{"formula": "orthorhombic YRhAl", "sg": "Pnma, #62", "xc": "DFT-r2SCAN", "colour CIELAB (L*)": 78, "colour CIELAB (a*)": -2, "colour CIELAB (b*)": -2, "colour CIELAB (C*)": 3}
{"formula": "orthorhombic Ta₃V₃B₄", "sg": "Amm2, #38", "xc": "DFT-r2SCAN", "colour CIELAB (L*)": 77, "colour CIELAB (a*)": 1, "colour CIELAB (b*)": 3, "colour CIELAB (C*)": 3}
{"formula": "Pt2NiIn", "sg": "I4/mmm", "xc": "DFT-r2SCAN", "colour CIELAB (L*)": 81, "colour CIELAB (a*)": -1, "colour CIELAB (b*)": 0.00, "colour CIELAB (C*)": 1}
{"formula": "tetragonal Sr₂Pt₄SnSb₃", "sg": "P4̄m2, #115", "xc": "DFT-r2SCAN", "colour CIELAB (L*)": 77, "colour CIELAB (a*)": -1, "colour CIELAB (b*)": 13, "colour CIELAB (C*)": 13}
{"formula": "CaCrC", "sg": "P4/nmm", "xc": "r2SCAN+rVV10", "colour CIELAB (L*)": 72, "colour CIELAB (a*)": -7, "colour CIELAB (b*)": 15, "colour CIELAB (C*)": 16}
{"formula": "trigonal CaTiPt₂Ga₂", "sg": "P3̄m1, #164", "xc": "DFT-r2SCAN", "colour CIELAB (L*)": 78, "colour CIELAB (a*)": -4, "colour CIELAB (b*)": 0.00, "colour CIELAB (C*)": 4}
{"formula": "Sc5Ni2PtIn2", "sg": "P4/mbm", "xc": "DFT-r2SCAN", "colour CIELAB (L*)": 76, "colour CIELAB (a*)": 3, "colour CIELAB (b*)": -1, "colour CIELAB (C*)": 3}
{"formula": "tetragonal Sc₅Rh₂Pt", "sg": "I4/mcm, #140", "xc": "DFT-r2SCAN", "colour CIELAB (L*)": 77, "colour CIELAB (a*)": 1, "colour CIELAB (b*)": 4, "colour CIELAB (C*)": 4}
{"formula": "tetragonal Sr₂Ir₃InSn₄", "sg": "P4̄m2, #115", "xc": "DFT-r2SCAN", "colour CIELAB (L*)": 78, "colour CIELAB (a*)": -6, "colour CIELAB (b*)": 12, "colour CIELAB (C*)": 14}
{"formula": "Hf2Ir2Au", "sg": "P4/mbm", "xc": "DFT-r2SCAN", "colour CIELAB (L*)": 76, "colour CIELAB (a*)": -3, "colour CIELAB (b*)": 4, "colour CIELAB (C*)": 5}
{"formula": "Y5Mg4Zn", "sg": "P4/mmm", "xc": "DFT-r2SCAN", "colour CIELAB (L*)": 78, "colour CIELAB (a*)": 0.00, "colour CIELAB (b*)": 1, "colour CIELAB (C*)": 1}
{"formula": "NiPd3Sb2", "sg": "Cmc21", "xc": "DFT-r2SCAN", "colour CIELAB (L*)": 80, "colour CIELAB (a*)": 2, "colour CIELAB (b*)": 4, "colour CIELAB (C*)": 4}
{"formula": "monoclinic ScZr₅C₆", "sg": "C2/m, #12", "xc": "DFT-r2SCAN", "colour CIELAB (L*)": 72, "colour CIELAB (a*)": 1, "colour CIELAB (b*)": 8, "colour CIELAB (C*)": 8}
{"formula": "cubic BaAu₄Bi", "sg": "F4̄3m, #216", "xc": "DFT-r2SCAN", "colour CIELAB (L*)": 78, "colour CIELAB (a*)": 11, "colour CIELAB (b*)": -7, "colour CIELAB (C*)": 13}
{"formula": "hexagonal YPd₂Sn", "sg": "P6₃/mmc, #194", "xc": "DFT-r2SCAN", "colour CIELAB (L*)": 64, "colour CIELAB (a*)": 28, "colour CIELAB (b*)": -1, "colour CIELAB (C*)": 28}
{"formula": "orthorhombic ScHf₃Ru₄", "sg": "Pmmm, #47", "xc": "DFT-r2SCAN", "colour CIELAB (L*)": 76, "colour CIELAB (a*)": 3, "colour CIELAB (b*)": 5, "colour CIELAB (C*)": 6}
{"formula": "cubic TaAl₇", "sg": "Fm3̄m, #225", "xc": "DFT-r2SCAN", "colour CIELAB (L*)": 86, "colour CIELAB (a*)": 4, "colour CIELAB (b*)": 5, "colour CIELAB (C*)": 7}
{"formula": "tetragonal PrAg₂Si₂", "sg": "I4/mmm, #139", "xc": "DFT-r2SCAN", "colour CIELAB (L*)": 73, "colour CIELAB (a*)": 2, "colour CIELAB (b*)": -1, "colour CIELAB (C*)": 2}
{"formula": "CeCoPH", "sg": "P4/nmm", "xc": "DFT-r2SCAN", "colour CIELAB (L*)": 76, "colour CIELAB (a*)": -3, "colour CIELAB (b*)": 12, "colour CIELAB (C*)": 12}
{"formula": "hexagonal Hf₃Al", "sg": "P6₃/mmc, #194", "xc": "DFT-r2SCAN", "colour CIELAB (L*)": 76, "colour CIELAB (a*)": 1, "colour CIELAB (b*)": -2, "colour CIELAB (C*)": 2}
{"formula": "rhombohedral SrPd₂Pt", "sg": "R3̄m, #166", "xc": "DFT-r2SCAN", "colour CIELAB (L*)": 80, "colour CIELAB (a*)": -1, "colour CIELAB (b*)": 4, "colour CIELAB (C*)": 4}
{"formula": "cubic Ba₆Ni₂₅S₂₇", "sg": "Pm3̄m, #221", "xc": "DFT-r2SCAN", "colour CIELAB (L*)": 69, "colour CIELAB (a*)": -8, "colour CIELAB (b*)": 17, "colour CIELAB (C*)": 19}
{"formula": "antiperovskite Tb₃InN", "xc": "DFT-r2SCAN", "colour CIELAB (L*)": 80, "colour CIELAB (a*)": 2, "colour CIELAB (b*)": 6, "colour CIELAB (C*)": 6}
{"formula": "tetragonal LaMg₈Zn₄", "sg": "I4/mmm, #139", "xc": "DFT-r2SCAN", "colour CIELAB (L*)": 90, "colour CIELAB (a*)": 1, "colour CIELAB (b*)": 1, "colour CIELAB (C*)": 2}